Simulation summary

With r²SCAN+U, we obtain for Fe₄BiSr₃O₁₂ (Pmm2, no. 25) (remark: the magnetic order is undecided) a largest atomic moment of 3.61 μB, a magnetisation of 0.85 T, a size of the spin polarisation at Fermi level of 100 % and a lead of parallel spins over the best other order of 2 meV per magnetic atom. Calculations on Sn₂NiEu (Cmcm, no. 63) with r2SCAN meta-GGA yield a largest atomic moment of 6.83 μB, a magnetisation of 0.00 T, a size of the spin polarisation at Fermi level of 0.0 % and a lead of parallel spins over the best other order of -4 meV per magnetic atom.